## tetragonal Ta$_{4}$Ru$_{5}$In (#123)
r²SCAN results
⟨q$_{Bader}$⟩(Ta): 1.26 e
⟨q$_{Bader}$⟩(Ru): -1.10 e
⟨q$_{Bader}$⟩(In): 0.46 e

## trigonal Fe$_{2}$Si (#164)
r²SCAN results
shear modulus: 149 GPa
tensile modulus: 370 GPa
Poisson ratio (ν): 0.24
ρ: 7.33 g/cc
incompressibility K: 241 GPa
universal anisotropic index: 0.16
experimental value: Fe2Si (phase not stated): density 7 g/cm³

## D022 TaAl$_{3}$, (100) in-plane biaxial strain of -0.5%
r²SCAN results
lowest ω$_{opt}$(Γ) (< 0 if imaginary): 167.1 1/cm

## YScPd$_{2}$, (110) thin film, ca. 7 Å thick
MS-B86bl results
average DOS within approximately ±0.2 eV of the Fermi level: 0.654 states/eV per atom